Computed values

## Fe$_3$Al, (10$\bar{1}$0) surface slab, approximately 9 Å in thickness, {10-10}-oriented in the parent hexagonal frame, ruthenium in place of the outermost iron
HSE06 results
remark: doubtful
work function: 4.5 eV